First-principles data

Within hybrid DFT (HSE06), Er2O2Se (P-3m1) (remark: 4f levels left out) is found to have a calculated energy gap of 3.1 eV.
Within PET-OMat-S (machine-learned potential), tetragonal Fe$_{5}$Pt$_{4}$ (I4/mmm, no. 139) is found to have an enthalpy of formation of -0.2 eV per atom.